Simulation summary

According to PET-OMat-S (machine-learned potential), Co8Ge [I4/mmm] has a minimum optical phonon frequency ω_min at the Γ point (imaginary modes negative) of 143.3 cm⁻¹.